Crystal, Space group, Case, Functional, Remark, Result
Li2LaAlO4, I-42m, -, r²SCAN, doubtful, hole mass (harmonic mean over directions) 2.938 m_e
NiSe2O5, C2/c, -, r²SCAN+U+rVV10, -, net moment 0.0 μB per atom
Zr3AlC, Cmcm, "(010) surface, ending in half a plane of Al over 2 Zr", r²SCAN, -, work function 3.8 eV
Cu3In, I4/mmm, -, r²SCAN, -, interband ε2 (0.5 eV) 14; interband ε2 (0.75 eV) 2.6; interband ε2 (1 eV) 1.1; interband ε2 (1.25 eV) 0.69; interband ε2 (1.5 eV) 1.2; interband ε2 (2 eV) 6.1
Gd2Mo2O7, I41/a, -, r²SCAN+U, -, mean phonon frequency (Gd) 118 cm-1; mean phonon frequency (Mo) 241 cm-1; mean phonon frequency (O) 417 cm-1
RbAu3Se2, P-3m1, -, r²SCAN and r²SCAN+rVV10, -, highest polar longitudinal frequency 248 cm-1
MgLuNO, Pmc21, fixed MgLaNO cell, r²SCAN, without LO-TO splitting, top optical phonon 501 cm⁻¹
RhPSe, Pmn21, -, HSE06, -, calculated band gap 0.6 eV
Ce2O2BrCl, P4mm, -, r²SCAN+U, -, nearest neighbours (Ce–O) 2.36 Å; nearest neighbours (Ce–Cl) 3.18 Å; nearest neighbours (Ce–Br) 3.27 Å
NaFe(SO4)2, C2/m, at 300 K, r²SCAN+U, -, median speed (heat carriers along the best direction) 2.6 km/s
C18H12N4O4, P-1, -, r²SCAN+rVV10, -, electron density of states mass 7.8 m_e; effective density of conduction states at 300 K 5.4e+20 per cm³; distance to the next conduction band 0.01 eV; hole mass 6.2 m_e; hole density of states mass 6.8 m_e; effective density of valence states at 300 K 4.5e+20 per cm³
La2Pd2Pt6Sb, Amm2, -, r²SCAN, -, width of hyperbolic range 0.00 eV; mean interband ε2 from 800 to 2500 nm 41